r2SCAN meta-GGA predicts that hexagonal YCu2In3 (space group P6/mmm) has a principal EFG component Vzz at the Y site of 2.04 ×10²¹ V/m², an EFG asymmetry (Y) of 0.00, a principal EFG component Vzz at the Cu site of -0.45 ×10²¹ V/m², an EFG asymmetry (Cu) of 0.00, a Cu quadrupolar coupling constant CQ (absolute value) of 2.37 MHz and a highest pure quadrupole resonance frequency of copper of 1.18 MHz.
r2SCAN meta-GGA predicts that cubic MnNiRuSi (space group F-43m) has a partial DOS of Mn 3d states at EF per eV and Mn atom of 0.17, a partial DOS of Ni 3d states at EF per eV and Ni atom of 0.22, a partial DOS of Ru 4d states at EF per eV and Ru atom of 0.52 and a partial DOS of Si 3p states at EF per eV and Si atom of 0.16.